Simulation summary

According to HSE06 + spin-orbit coupling, CdSeTe (6.25% Te)/GaSb, pseudomorphic on GaSb(110) (remark: this method failed a lab check: barrier for electrons) has an electron barrier from the first layer into the second of 0.650 eV.

According to HSE06 + spin-orbit coupling, InAlAs (43.75% In)/GaAs, pseudomorphic on GaAs(001) has an electron barrier from the first layer into the second of -0.192 eV, a hole barrier from the first layer into the second of -0.172 eV, a calculated first layer's gap of 1.669 eV and a calculated second layer's gap of 1.304 eV.

At the HSE06 + spin-orbit coupling level, CdSTe (93.75% Te)/CdMgTe (18.75% Cd), pseudomorphic on CdTe(001) shows an electron barrier from the first layer into the second of 0.857 eV, a hole barrier from the first layer into the second of 0.514 eV, a calculated first layer's gap of 1.172 eV and a calculated second layer's gap of 2.543 eV.

According to HSE06 + spin-orbit coupling, AlSb/InGaAs (93.75% In), pseudomorphic on InAs(001) has an electron barrier from the first layer into the second of -1.365 eV, a hole barrier from the first layer into the second of 0.223 eV, a calculated first layer's gap of 1.419 eV and a calculated second layer's gap of 0.277 eV.

At the a dielectric-dependent hybrid + spin-orbit coupling level, PbTiO3/K0.5Ag0.5Ta0.5Nb0.5O3 on SrTiO3(001) (remark: this method failed a lab check: barrier for electrons) shows an electron barrier from the first layer into the second of -0.130 eV.

At the a dielectric-dependent hybrid + spin-orbit coupling level, β-(Al$_{0.25}$Ga$_{0.75}$)$_{2}$O$_{3}$/β-Al$_{0.5}$In$_{0.25}$Ga$_{1.25}$O$_{3}$, pseudomorphic on β-Ga$_{2}$O$_{3}$(010) shows an electron barrier from the first layer into the second of -0.234 eV, a calculated first layer's gap of 5.440 eV and a calculated second layer's gap of 5.172 eV.

At the HSE06 + spin-orbit coupling level, Al$_{0.0625}$Ga$_{0.9375}$As$_{0.5625}$Sb$_{0.4375}$/Al$_{0.75}$Ga$_{0.25}$As$_{0.6875}$Sb$_{0.3125}$, pseudomorphic on InP(001) shows an electron barrier from the first layer into the second of 0.383 eV, a hole barrier from the first layer into the second of 0.367 eV, a calculated first layer's gap of 0.764 eV and a calculated second layer's gap of 1.514 eV.

According to HSE06 + spin-orbit coupling, AlAsP (50% P)/In$_{0.0625}$Ga$_{0.9375}$As$_{0.5}$P$_{0.5}$, pseudomorphic on AlAs$_{0.5}$P$_{0.5}$(001) has an electron barrier from the first layer into the second of 0.406 eV, a hole barrier from the first layer into the second of -0.596 eV, a calculated first layer's gap of 2.06 eV and a calculated second layer's gap of 1.87 eV.